Calculated properties

Sn<sub>2</sub>IrRhTa<sub>2</sub> (space group Pmma, orthorhombic) by r2SCAN meta-GGA -> magnetic moment 0.00 μB per formula unit
cubic CsSnCl3 (space group Pm-3m) by r2SCAN+rVV10 -> magnetic moment 0.00 μB per formula unit
Sc2TiO5 (space group C2/m) by r2SCAN meta-GGA -> magnetic moment 0.00 μB per formula unit
SmErCl6 (space group P-3) by r2SCAN meta-GGA (remark: 4f moments left out) -> magnetic moment 0.00 μB per formula unit
BeMgSi<sub>2</sub>C<sub>3</sub> (space group P6<sub>3</sub>/mmc, hexagonal) by r2SCANh -> magnetic moment 0.00 μB per formula unit
La2CrVO6 (space group P21/c) by r2SCAN+U -> magnetic moment 1.0 μB per formula unit
Al<sub>4</sub>FeTh (space group Pmma, orthorhombic) by r2SCAN meta-GGA (remark: the magnetic order is undecided) -> magnetic moment 0.00 μB per formula unit
beta-Sr2SiO4 (space group P21/c) by r2SCAN meta-GGA -> magnetic moment 0.00 μB per formula unit
Co<sub>2</sub>RuScC (space group P4/mmm, tetragonal) by HSE06 hybrid DFT (remark: other calculations of this phase find no net moment) -> magnetic moment 2.46 μB per formula unit
Pd<sub>3</sub>MnLa<sub>2</sub>P<sub>4</sub> (space group P-4m2, tetragonal) by DFT-LDA (remark: not the ground state) -> magnetic moment 3.14 μB per formula unit
InY<sub>3</sub>BaSi<sub>2</sub> (space group Pmmn, orthorhombic) by r2SCAN meta-GGA -> magnetic moment 0.00 μB per formula unit
FeIr3Al2 (space group P-3m1) by HISS -> magnetic moment 4.58 μB per formula unit
Al<sub>2</sub>BeSiN<sub>4</sub> (space group Pc, monoclinic) by r2SCAN meta-GGA -> magnetic moment 0.00 μB per formula unit
Mn<sub>4</sub>PbSe<sub>2</sub>Te<sub>3</sub> (space group I-4m2, tetragonal) by DFT (PBEsol) (remark: another spin order may be lower) -> magnetic moment 19.39 μB per formula unit
Rb2AgBrF3 (space group Amm2) by r2SCAN meta-GGA -> magnetic moment 0.00 μB per formula unit
Sb3S2Cl5 (space group I-43m) by r2SCAN meta-GGA -> magnetic moment 0.00 μB per formula unit
Li4GaAl3Te4Se4 (space group P1) by HSE06+D3 -> magnetic moment 0.00 μB per formula unit
VZrGe<sub>2</sub> (space group Pnnm, orthorhombic) by r2SCAN meta-GGA (remark: the magnetic order is undecided) -> magnetic moment 0.4 μB per formula unit
LaYO<sub>4</sub> (space group Cm, monoclinic) by r2SCAN0 -> magnetic moment 0.00 μB per formula unit
Ta<sub>2</sub>BaO<sub>6</sub> (space group Pmma, orthorhombic) by r2SCAN meta-GGA -> magnetic moment 0.00 μB per formula unit
RuSrTeO<sub>6</sub> (space group P312, trigonal) by HISS (remark: other calculations of this phase find no net moment) -> magnetic moment 2.00 μB per formula unit
Fe<sub>3</sub>Cu<sub>5</sub>S<sub>6</sub>Cl<sub>2</sub> (space group P6<sub>3</sub>mc, hexagonal) by r2SCAN meta-GGA -> magnetic moment 0.00 μB per formula unit
Co6N (space group P-31m) by r2SCAN meta-GGA (remark: another spin order may be lower) -> magnetic moment 11.46 μB per formula unit
Bi<sub>2</sub>YLuO<sub>6</sub> (space group R3, rhombohedral) by r2SCAN+D4 -> magnetic moment 0.00 μB per formula unit